DFT results

| Compound | Symmetry | Functional | Result |
|---|---|---|---|
| TiNbPd2 | P4/mmm | r²SCAN | shear elastic modulus 68.0 GPa; E-modulus 182 GPa; Poisson's ratio 0.34; mass per unit volume 9.32 g/cm³; hydrostatic bulk modulus 186 GPa; Ranganathan–Ostoja-Starzewski anisotropy index 2.0 |
| C9H18S2Te | P21 | r2SCAN+rVV10 | shear elastic modulus 5.1 GPa; E-modulus 13.5 GPa; Poisson's ratio 0.32; mass per unit volume 1.85 g/cm³; hydrostatic bulk modulus 11.9 GPa; Ranganathan–Ostoja-Starzewski anisotropy index 1.7 |
| LaFeAl9 | P63/mmc | r²SCAN | shear elastic modulus 30.6 GPa; E-modulus 82.3 GPa; Poisson's ratio 0.35; mass per unit volume 3.78 g/cm³; hydrostatic bulk modulus 88.5 GPa; Ranganathan–Ostoja-Starzewski anisotropy index 3.7 |
| barium hypomanganate | R-3m | r²SCAN | shear elastic modulus 35 GPa; E-modulus 91 GPa |